| compound | space group | method | result |
|---|---|---|---|
| LaNbF7 | P21/c, monoclinic | HSE06+D3 | volume of the conventional unit cell (36 atoms) 471.6 Å³ |
| beta-dimagnesium silicide | - | DFT-PBEsol | volume of the conventional unit cell (Z = 4) 253.0 Å³; volume per atom 21.08 Å³ |
| RbInTe2 | I4/mcm, tetragonal | PET-MAD-S 1.6 (machine-learned potential) | volume of the conventional unit cell 594.4 Å³; number of atoms in the cell 16 |
| SrNi2(PO4)2 | R-3, rhombohedral | r2SCAN+U | volume of the conventional unit cell (hexagonal axes, Z = 3) 437.2 Å³; volume per atom 11.21 Å³ |
| ordered AlP0.5Sb0.5 | R3m, rhombohedral | PET-MAD-S 1.6 (machine-learned potential) | volume of the conventional unit cell (hexagonal axes, 12 atoms) 297.6 Å³ |
| PtPd2Te3Se3 | R3, rhombohedral | r2SCAN+rVV10 | volume of the conventional unit cell (hexagonal axes) 601.5 Å³; number of atoms in the cell 27 |
| ScGa3O6 | R3 | MACE-MPA-0 (machine-learned potential) | volume of the conventional unit cell (hexagonal axes) 324.4 Å³; number of atoms in the cell 30 |
| Fe2RhB | Cmcm, orthorhombic | DFT-r2SCAN | volume of the conventional unit cell (Z = 4) 175.4 Å³ |
| Nb2CrMn3Ru6 | C2/m, monoclinic | SevenNet-l3i5 (machine-learned potential) | volume of the conventional unit cell 344.6 Å³; number of formula units Z 2 |
| SO2 | Aea2 | PET-OMat-S+D3(BJ) (machine-learned potential) | volume of the conventional unit cell 213.9 Å³; number of formula units Z 4; volume per atom 17.82 Å³ |
| TaMo | P4mm, tetragonal | DFT-PBEsol | volume of the conventional unit cell 98.07 Å³; number of formula units Z 3; volume per atom 16.35 Å³ |
| Ni3Ti-type HfPd3 | - | PBE+D3 | volume of the conventional unit cell (16 atoms) 249.9 Å³ |
| ScGa3Se4Te2 | C2 | DFT-r2SCAN | volume of the conventional unit cell (Z = 2) 513.8 Å³; volume per atom 25.69 Å³ |
| NH4I3 | Pnma, orthorhombic | r2SCAN+rVV10 | volume of the conventional unit cell (32 atoms) 667.2 Å³ |
| K2NiF4-type calcium orthosilicate | - | rigid-ion Morse (force field) | volume of the conventional unit cell (14 atoms) 154.0 Å³ |
| distrontium divanadate (Sr2V2O7) | C2/m, monoclinic | vdW-DF2 | volume of the conventional unit cell 385.6 Å³; number of atoms in the cell 22; volume per atom 17.53 Å³ |